Calculated properties

r²SCAN+rVV10 gives the F-43m boron phosphide (111)B/P63/mmc boron nitride (0001) interface an interfacial work of separation of 0.342 J m⁻², a shortest nearest-neighbor distance across the interface of 3.00 Å and an interfacial dipole of 0.431 eV.